- SrYScTe₄ (space group Pnma, #62): r²SCAN+rVV10 mean refractive index change per unit pressure 26.02 10⁻³ per GPa, maximum stress-optic constant C 20.47 per TPa, largest longitudinal-mode acousto-optic figure of merit 49.45 10⁻¹⁵ s³/kg, max. Brillouin FOM (n⁷p²/ρv) 1171.3 10⁻⁹ m² s/kg
- InS (space group Pbca, #61): r²SCAN+rVV10 mean refractive index change per unit pressure 203.82 10⁻³ per GPa, maximum stress-optic constant C 137.68 per TPa, largest longitudinal-mode acousto-optic figure of merit 1052.4 10⁻¹⁵ s³/kg, max. Brillouin FOM (n⁷p²/ρv) 6150.9 10⁻⁹ m² s/kg